DFT results

| formula | space group | theory | optical permittivity ε$_{opt}$ | refractive index | birefringence magnitude | normal-incidence reflectance below the band gap | clamped-ion polarisability [Å³ per formula unit] |
|---|---|---|---|---|---|---|---|
| AgMgF6 | P-1 | DFT-HSE06 | 3.31 | 1.82 | 0.247 | 0.084 | 10.3 |